Calculated properties

| Compound | Space group | Theory | Remark | Result |
|---|---|---|---|---|
| SrZnOSe | P63mc | derived from AMSET without the carriers' screening of phonons (r2SCAN's bands fitted to HSE06's, with spin-orbit coupling), and from the phonons' Boltzmann equation (r2SCAN+rVV10) | - | peak figure of merit with holes at 600 K for the lattice scaled from 300 K 0.080 |
| La2FeCrO6 | P21/c | r2SCAN+U | without LO-TO splitting | top optical phonon 694 cm⁻¹ |
| BeCd₂Se₃ | P3m1 | PET-OMat-S (machine-learned potential) | - | elastic constant C44 17.51 GPa; Poisson's ratio (Hill average) 0.342; longitudinal speed of sound in a polycrystal 3.805 km/s; transverse speed of sound in a polycrystal 1.867 km/s; elastic Debye temperature 212.0 K |
| Cs₃Mn₃V₄O₁₆ | P1̄ | r2SCAN+U | - | mean electron mass 9.80 electron masses |